Calculated properties

C6H4INS2 [P212121] by r2SCAN+rVV10 => principal component of the electric field gradient at the nitrogen site -7.56 ×10²¹ V/m², N quadrupolar asymmetry parameter ηQ 0.58, N quadrupolar coupling constant CQ (absolute value) 3.74 MHz, highest pure quadrupole resonance frequency of nitrogen 3.34 MHz, principal component of the electric field gradient at the iodine site 20.6 ×10²¹ V/m², I quadrupolar asymmetry parameter ηQ 0.42
Y2Mn2O7 [Fd-3m], gap: HSE06, wavelength: 288, period: 100, width: 30, height: 150 by r2SCAN with the gap of HSE06, with independent particles => n_film(288 nm) 2.66, film extinction coefficient at 288 nm 1.56